Simulation summary

## TiAg₃ in Fm-3m, cubic
PBEsol+DMFT results
Sommerfeld coefficient γ: 12.308 mJ/(mol K²)

## KAg₇Br₁₂ in Im-3, cubic
r²SCAN+rVV10 results
formation energy relative to the convex hull: 16 meV atom⁻¹
cohesive energy per atom: 2.56 eV per atom
density of states at the Fermi level: 0.81 per eV per atom
unrenormalised electronic heat capacity coefficient: 38.4 mJ/(mol K²)
crystal density: 5.46 g/cm3